1. TiMo<sub>2</sub> (space group P-3m1, #164), (10-10) slab, slab thickness = 7.6 Å: DFT (LDA) work function Φ 4.42 eV
2. amorphous H50B20N18C12 at 2.376 g/cm³: r2SCAN+rVV10 (remark: a learned potential made the glass; the glass is under strong stress) electronic dielectric constant ε<sub>el</sub> 4.54, ε<sub>s</sub> 6.54